Simulation summary

Formula & Symmetry & Method & Result \\
\hline
InMg$_2$Zn & Pmmm & r2SCAN meta-GGA & V$_{zz}$(Mg) 0.17 ×10²¹ V/m²; Mg-site field-gradient asymmetry parameter 0.00; magnitude of e²qQ/h at the Mg site 0.827 MHz; max. NQR freq. (Mg) 0.248 MHz; V$_{zz}$(Zn) -0.71 ×10²¹ V/m²; Zn-site field-gradient asymmetry parameter 0.74 \\
Ba2Sr2Sb3 & C2/m & HSE06 hybrid DFT & theoretical energy gap 1.17 eV \\